pyrite-type palladium diarsenide; PBEsol; ρ: 7.893 g/cm^3; nearest-neighbor distance averaged over all atoms: 2.460 angstrom; length of lattice vector a: 5.997 angstrom; average of the 6 shortest interatomic distances from the Pd site: 2.501 angstrom [observed: density 7.9 g/cm³, a = 5.98 Å (pyrite)]
Ge2Sb2Te2Se3 (P-3m1); r²SCAN+D4; ρ: 5.93 g/cm^3; ΔE vs. competing phases: 45 meV/atom